{"compound": "cesium niobate", "space_group": "R3m", "method": "DFT (LDA)", "unit cell volume (hexagonal axes) [Å³]": 211.2, "number of formula units Z": 3}
{"compound": "β-yttrium pyrosilicate", "method": "DFT-HSE06", "unit-cell volume [Å³]": 286.2, "number of atoms in the cell": 22}
{"compound": "intermetallic Ta2Pd", "space_group": "Fmmm", "method": "r2SCAN+rVV10", "cell volume [Å³]": 199.0, "number of atoms in the cell": 12}
{"compound": "SrSeV2O8", "space_group": "C2/m", "method": "DFT-PBEsol", "cell volume V (Z = 2) [Å³]": 348.7}
{"compound": "InGaAlN3 (indium gallium aluminum nitride)", "space_group": "P3m1", "method": "PET-MAD-S 1.6 (machine-learned potential)", "unit cell volume [Å³]": 74.33, "number of formula units Z": 1}
{"compound": "intermetallic Mg2GaAl", "space_group": "P2_1/m", "method": "DFT-r2SCAN", "unit cell volume [Å³]": 163.1, "number of formula units Z": 2}
{"compound": "Zn2SrCl2F4", "space_group": "Cm", "method": "r2SCAN+D4", "unit-cell volume (18 atoms) [Å³]": 306.2, "volume per atom [Å³]": 17.01}
{"compound": "Ca9Fe2N8 (calcium iron nitride)", "space_group": "C2/m", "method": "DFT-r2SCAN", "volume of the conventional unit cell (38 atoms) [Å³]": 651.7, "volume per atom [Å³]": 17.15}
{"compound": "Zn5S3Se2", "space_group": "I-4m2", "method": "PET-OMat-S (machine-learned potential)", "cell volume V [Å³]": 430.4, "number of formula units Z": 2, "volume per atom [Å³]": 21.52}
{"compound": "simple cubic bismuth", "space_group": "Pm-3m", "method": "r2SCAN+D3(BJ)", "unit-cell volume [Å³]": 33.86, "number of atoms in the cell": 1}
{"compound": "Ba3Cu2ZnAs3 (barium copper zinc arsenide)", "space_group": "P-62m", "method": "DFT-PBE", "unit cell volume [Å³]": 234.5, "number of atoms in the cell": 9, "volume per atom [Å³]": 26.06}
{"compound": "In3PAs2", "space_group": "Imm2", "method": "DFT-PBEsol", "unit cell volume (Z = 2) [Å³]": 327.2}